| compound | space group | method | result |
|---|---|---|---|
| CdSe | P3121 | PBEsol | conventional cell volume (6 atoms) 149.4 Å³; volume per atom 24.90 Å³ |
| CaYC4 | I41/amd | r2SCAN | unit-cell volume (24 atoms) 349.9 Å³ |
| RbMgInP2 | P-4m2 | PBEsol | cell volume V (5 atoms) 150.8 Å³ |
| Na2NiRuAs2 | P21/m | r2SCAN | unit cell volume (12 atoms) 219.0 Å³ |
| Ge2BC2 | I4/mmm | r2SCAN+SOC | unit cell volume 122.6 Å³; number of formula units Z 2 |
| Sr2PtWO6 | I4/m | PBE | unit cell volume 279.6 Å³; number of atoms in the cell 20 |
| In2Al2P3As | Pm | r2SCAN+rVV10 | conventional cell volume (8 atoms) 187.3 Å³; volume per atom 23.41 Å³ |
| Ti2CO | P4/nmm | r2SCAN | unit cell volume 80.16 Å³; number of atoms in the cell 8; volume per atom 10.02 Å³ |
| Ba3As2Sb | P-62m | optB88-vdW | conventional cell volume 462.8 Å³; number of formula units Z 2 |
| CdCuTiSe4 | I-4 | PBEsol | unit cell volume (Z = 2) 342.2 Å³ |
| InGaAlP3 | Pmm2 | PBEsol | unit cell volume 262.4 Å³; number of formula units Z 2; volume per atom 21.86 Å³ |
| YSc3Cu4 | P4/mmm | SevenNet-0 (machine-learned potential) | unit cell volume (Z = 1) 144.4 Å³; volume per atom 18.05 Å³ |
| ScCu4In | F-43m | PET-OMat-S (machine-learned potential) | volume of the unit cell (Z = 4) 354.2 Å³; volume per atom 14.76 Å³ |
| MgCuSn | F-43m | PBE | cell volume (Z = 4) 243.8 Å³; volume per atom 20.32 Å³ |
| NiIr2Si6 | Immm | PBE | cell volume V 270.0 Å³; number of atoms in the cell 18 |
| HfTaGe | P4/nmm | PET-OMat-S (machine-learned potential) | unit cell volume (Z = 2) 110.7 Å³; volume per atom 18.46 Å³ |